{"formula": "CsKSn4Cl10", "sg": "I422, tetragonal", "xc": "PET-OMAD-S (machine-learned potential)", "unit-cell volume [Å³]": 897.6, "number of formula units Z": 2, "volume per atom [Å³]": 28.05}